Computed values

Compound	Space group	Theory	Result
Tb2CuGe4O12	P-1	r²SCAN	splitting between the top valence band and the next same-spin band 0.15 eV
TlCaMnBr6	P-3, no. 147	r²SCAN+U+rVV10	splitting between the top valence band and the next same-spin band 0.16 eV
BaGdCuTe3	Cmcm, no. 63	r²SCAN+rVV10	splitting between the top valence band and the next same-spin band 0.02 eV
Ba2LaZnSe5	Cmc21, no. 36	r²SCAN+rVV10	splitting between the top valence band and the next same-spin band 0.00 eV
Fr4OsO4	I4/m	r²SCAN+rVV10	splitting between the top valence band and the next same-spin band 0.00 eV
CoSe	P-3m1, no. 164	r²SCAN+rVV10	splitting between the top valence band and the next same-spin band 0.00 eV
Pb4MnSb6S14	P21/c	r²SCAN	splitting between the top valence band and the next same-spin band 0.00 eV
Co2InBr8	C2/m, no. 12	r²SCAN+U+rVV10	splitting between the top valence band and the next same-spin band 0.08 eV
Li2NpTe3	C2/m	r²SCAN+rVV10	splitting between the top valence band and the next same-spin band 0.10 eV
Na4Y3CrS8	R-3m, no. 166	r²SCAN	splitting between the top valence band and the next same-spin band 0.00 eV
Na2PbUS4	P2/m	r²SCAN	splitting between the top valence band and the next same-spin band 0.32 eV
Ag2CuP2O7	C2/c, no. 15	r²SCAN	splitting between the top valence band and the next same-spin band 0.10 eV
K3USi2O8	P-3m1, no. 164	r²SCAN+U	splitting between the top valence band and the next same-spin band 0.00 eV; ΔE to VB top of opposite spin 0.03 eV
BiMg2MnO6	Cmcm, no. 63	r²SCAN+U	splitting between the top valence band and the next same-spin band 0.05 eV
Co2AlO4	Imma, no. 74	r²SCAN+U	splitting between the top valence band and the next same-spin band 0.01 eV
SrFeTi(PO4)3	R3c, no. 161	r²SCAN+U	splitting between the top valence band and the next same-spin band 0.03 eV
fresnoite-type Ba2VSi2O8	-	r²SCAN+U	splitting between the top valence band and the next same-spin band 1.61 eV
NaMnF3	R3c, no. 161	r²SCAN+U	splitting between the top valence band and the next same-spin band 0.00 eV
ZnMnCl6	P-31m, no. 162	r²SCAN+U+rVV10	splitting between the top valence band and the next same-spin band 0.01 eV
NiAu2AlO6	C2/c	r²SCAN+U	splitting between the top valence band and the next same-spin band 0.00 eV
Gd2GeAt2	P-3m1	r²SCAN+rVV10	splitting between the top valence band and the next same-spin band 0.00 eV
MgCo3O(PO4)3	P-1	r²SCAN+U	splitting between the top valence band and the next same-spin band 0.01 eV
RbSr2CdF8	Pmmm	r²SCAN	splitting between the top valence band and the next same-spin band 0.00 eV
Na2BaPu2O7	I4/mmm, no. 139	r²SCAN	splitting between the top valence band and the next same-spin band 0.01 eV